At the DFT-r2SCAN level, NbAlO<sub>4</sub> (P2/c, #13) (at T = 600 K) shows a frequency below which heat is carried in 100 nm grains (50%) of 131 cm-1 and a frequency below which heat is carried in 100 nm grains (90%) of 435 cm-1.